Simulation summary

Within r2SCAN meta-GGA, Be₂InSi₂N₅ (space group P2₁, #4) is found to have a D_calc of 4.35 g cm⁻³, a signed distance to the hull of all other phases (positive above) of 80 meV/atom and an atomisation energy per atom of 5.39 eV atom⁻¹.

TlPSe₂S (space group Immm, #71) was studied in r2SCAN+rVV10, where its hole effective mass along the a axis equals 0.41 m_e, its hole effective mass along [001] equals 2.6 m_e and its hole effective mass along the b axis equals 18 m_e.

Within PET-MAD-S 1.6 (machine-learned potential), CsCdTlCl₆ (space group P312, #149) is found to have a lowest zone-centre optic mode frequency (negative when imaginary) of 47.83 cm-1.

Within r2SCAN+rVV10, CsCdInAs₂ (space group C2/m, #12) is found to have an electron band mass of 0.16 m_e.

the (001) Ni₄Al surface (space group Imma, #74) (17.8 Å thick) was studied in HSE06 hybrid DFT (remark: doubtful: the cells may be in different spin or electronic states, so their differences needn't come from the stated change), where its net spin moment equals 0.46 Bohr magnetons per atom.

Within r2SCAN meta-GGA, K(HF)(H₂PO₄) (space group P2₁/c, #14) is found to have an O 2p PDOS per atom integrated over occupied states of 5.0, an O 2p-band center vs. VBM (occupied states) of -2.54 eV, a F 2p PDOS per atom integrated over occupied states of 5.7 and a F 2p-band center vs. VBM (occupied states) of -2.57 eV.

beta-GaTe was studied in r2SCAN with spin–orbit coupling (remark: The undoped crystal's own electrons and holes change the coefficient by 10 μV/K or more up to 10¹⁸ per cm³ at 600 K and up to 10¹⁹ at 900 K, and the second set's often at heavier doping and lower temperature too. Those values hang on the gap, and on giving electrons and holes the same relaxation time. r2SCAN usually makes a gap too narrow. HSE06 gives these bands a gap of 0.78 eV), where its intrinsic a-axis thermopower at room temperature equals -435 uV/K, its intrinsic a-axis thermopower at 600 K equals -294 uV/K, its intrinsic a-axis thermopower at 900 K equals -238 uV/K, its intrinsic Seebeck coefficient along the c axis at room temperature equals 370 uV/K, its intrinsic Seebeck coefficient along the c axis at 600 K equals 184 uV/K and its intrinsic Seebeck coefficient along the c axis at 900 K equals 114 uV/K.

ZnMn₂SnO₆ (space group R3, #146) (FM state) was studied in GGA-PBEsol, where its c44 equals 38.43 GPa, its maximum site-projected spin moment equals 3.723 μB, its Hill-averaged Poisson ratio equals 0.375, its polycrystalline longitudinal elastic wave velocity vl equals 6.298 km s⁻¹, its transverse sound velocity vt of the polycrystalline aggregate equals 2.819 km s⁻¹ and its θD^el equals 430.8 K.